Simulation summary

La<sub>2</sub>MgTiO<sub>6</sub> (P2<sub>1</sub>/m, no. 11)
functional: r²SCAN
net moment per formula unit: 0.00 μB

Li<sub>2</sub>NiSi (F-43m, no. 216)
functional: r²SCAN
M<sub>tot</sub>: 0.00 μB per formula unit

Pd3NiCu2 (P4/mmm)
functional: MS0
net moment: 1.62 μB/formula unit

Cu18Ni4Te15 (P4mm)
functional: r²SCAN
total magnetic moment: 0.00 μB/formula unit

TaCoAl<sub>2</sub> (P4/mmm, no. 123)
functional: WC
remark: doubtful
net moment per formula unit: 0.25 μB

FeCo2Sn3 (Cmmm)
functional: r²SCAN
total magnetic moment per formula unit: 0.00 μB

MgCr(BO3)2 (R-3)
functional: PBE
net moment per formula unit: 2.0 μB

low-temperature 2H-BaMnO<sub>3</sub>
functional: LDA+U
remark: other calculations of this phase find no net moment
magnetic moment: 3.0 μB per formula unit

VPd<sub>5</sub> (Cmmm, no. 65)
functional: PBEsol+SOC
remark: other calculations of this phase find no net moment
total magnetic moment per formula unit: 0.80 μB

MnCoPb (F-43m)
functional: PBEsol
remark: another spin order may be lower
magnetic moment: 3.42 μB/formula unit

RhCo (R-3m, no. 166)
functional: PBE
remark: not the ground state
total spin moment: 1.90 μB per formula unit

IrBe<sub>5</sub> (F-43m, no. 216)
functional: r²SCAN
total magnetic moment per formula unit: 0.00 μB

Li<sub>2</sub>LuYO<sub>4</sub> (P2<sub>1</sub>/m, no. 11)
functional: HSE06
net magnetic moment per f.u.: 0.00 μ_B

MgInO<sub>2</sub> (P4/nmm, no. 129)
functional: r²SCAN
net magnetic moment per f.u.: 0.00 μ_B

CaCoGe (P4/nmm, no. 129)
functional: r²SCAN
net magnetic moment: 0.00 μB per formula unit

EuRh2Ge2 (I4/mmm)
functional: r²SCAN
total spin moment: 6.98 μB per formula unit

Tm3N2 (P-3m1)
functional: r2SCAN+D4
remark: 4f moments left out
M<sub>tot</sub>: 0.00 μB per formula unit

hexagonal perovskite Ba<sub>3</sub>MgIr<sub>2</sub>O<sub>9</sub>
functional: r²SCAN
magnetic moment per formula unit: 0.00 μB

CaZrCoSi (Pmc2<sub>1</sub>, no. 26)
functional: r²SCAN
total magnetic moment per formula unit: 0.00 μB

CoPt (P-3m1, no. 164)
functional: SCAN
remark: other calculations of this phase find no net moment
magnetic moment: 2.27 μB/formula unit

Al<sub>2</sub>O<sub>3</sub> (P-1, no. 2)
functional: r²SCAN
total spin moment: 0.00 μB/formula unit

K<sub>2</sub>ReI<sub>4</sub>Cl<sub>2</sub> (I4/mmm, no. 139)
functional: HSE06
remark: another spin order may be lower
net magnetic moment: 3.00 μB/formula unit

Cs<sub>2</sub>NaSb (F-43m, no. 216)
functional: r²SCAN
magnetic moment per formula unit: 0.00 μB

BiFe<sub>2</sub>SbO<sub>6</sub> (Cm, no. 8)
functional: LDA
remark: other calculations of this phase find no net moment
total spin moment: 9.84 μB per formula unit